- La5B4N9 (space group Pbcm, #57): r²SCAN with spin–orbit coupling electrical conductivity per relaxation time σ/τ of the undoped material at 900 K 0.00044 ×10¹⁸ per Ω m s
- Al4Sb3As (space group P-43m): r²SCAN and r²SCAN+rVV10 largest component of the Pockels tensor 1.70 pm/V, maximum n³r 52.2 pm/V, maximum n³r/ε with ε along the applied field 4.62 pm/V, refr. index 3.129
- Mn2Pd3 (space group I4/mmm, #139): r2SCAN (remark: metallic, and in good metals electrons carry most of the heat) Pugh's ductility index (B/G) 2.34, longitudinal sound velocity vL 4.90 km/s, shear wave velocity 2.56 km/s, mean sound velocity vm 2.86 km/s, Debye temperature θD 347 K, minimum lattice thermal conductivity 0.93 W m⁻¹ K⁻¹
- ZrTaFe2 (space group P4/mmm, #123): r2SCAN volume-normalised absorption cross-section of a small spherical particle in water over 400–700 nm 11 μm²/μm³, volume-normalised absorption cross-section of a small spherical particle in water over 700–1350 nm 4.6 μm²/μm³
- CuCd2GaS4 (space group Cm, #8): r²SCAN with spin–orbit coupling (remark: The undoped crystal's own electrons and holes change the coefficient by 10 μV/K or more up to 10¹⁸ per cm³ at 300 K, up to 10¹⁹ at 600 K and up to 10²⁰ at 900 K, and the second set's often at heavier doping and lower temperature too. Those values, of which some even have their sign reversed, hang on the gap, and on giving electrons and holes the same relaxation time. r2SCAN usually makes a gap too narrow. HSE06 gives these bands a gap of 1.13 eV) σ3/τ (undoped, 300 K) 0.0078 ×10¹⁸ per Ω m s, σ3/τ (undoped, 600 K) 0.26 ×10¹⁸ per Ω m s, σ3/τ (undoped, 900 K) 0.93 ×10¹⁸ per Ω m s
- Al6PAs2Sb3 (space group P3m1, #156), +0.75% (0001) biaxial strain: PBEsol lowest q = 0 optical phonon frequency ν_opt (minus sign if imaginary) 33.97 cm⁻¹, lattice thermal conductivity at 300 K, averaged over x, y and z 18.72 W m⁻¹ K⁻¹, 300 K lattice thermal conductivity (LTC) transverse to the c axis 22.59 W m⁻¹ K⁻¹, directionally averaged lattice thermal conductivity at 300 K without isotope scattering 18.89 W m⁻¹ K⁻¹
- YIrGe (space group P4/nmm): r2SCAN zz component of the Y electric-field-gradient tensor in its principal axis system -4.45 ×10²¹ V/m², ηQ(Y) 0.00, zz component of the Ge electric-field-gradient tensor in its principal axis system -3.73 ×10²¹ V/m², ηQ(Ge) 0.00, Ge quadrupolar coupling magnitude 17.7 MHz, highest nuclear quadrupole resonance frequency of germanium 2.94 MHz
- spinel MgV2O4 (space group Fd-3m, #227), uniaxial strain ∥ [001]: +1.6%, transverse dimensions constant: HSE06 (remark: not the ground state) magnetization M 0.57 μ_B/atom